compound & symmetry & theory & remark & result \\
\hline
Ni2Si & Pnma & PET-OMat-S (machine-learned potential) & - & conventional cell volume 131.4 Å³; number of atoms in the cell 12; volume per atom 10.95 Å³ \\
rutile-type MoO$_2$ & - & PBEsol & - & unit cell volume (Z = 2) 64.71 Å³ \\
Sb$_2$SrZn$_2$ & P$\bar{3}$m1 & r²SCAN & - & cell volume V 136.1 Å³; number of formula units Z 1; volume per atom 27.21 Å³ \\
AsCo$_3$P & P2$_1$/m & r2SCAN+rVV10 & - & unit cell volume (10 atoms) 131.7 Å³ \\
GeMoSi & P4/nmm & r²SCAN & - & volume of the unit cell 85.26 Å³; number of formula units Z 2; volume per atom 14.21 Å³ \\
C$_7$H$_8$S & P2$_1$ & PET-OMAD-S+D3(BJ) (machine-learned potential) & doubtful: it relaxed to a cell whose proportions differ from the given one's by over 8% & unit cell volume (32 atoms) 308.2 Å³ \\
Cu$_2$ScY & P4/mmm & r²SCAN & - & cell volume (Z = 1) 75.24 Å³ \\
TaCo6Ge6 & P6/mmm & SevenNet-0 (machine-learned potential) & - & unit cell volume (Z = 1) 169.8 Å³ \\
BiMoO$_5$Sm & P$\bar{1}$ & r2SCAN+rVV10 & - & unit cell volume 979.2 Å³; number of atoms in the cell 64 \\
luzonite Al$_{0.25}$Ga$_{0.75}$As & - & PBE & - & unit-cell volume (8 atoms) 189.5 Å³ \\
MnCrWO6 & Pc & r2SCAN+U & - & cell volume V (Z = 2) 190.1 Å³ \\
Mg$_2$P$_2$Zn & P3m1 & LAK & - & conventional cell volume 92.50 Å³; number of atoms in the cell 5; volume per atom 18.50 Å³ \\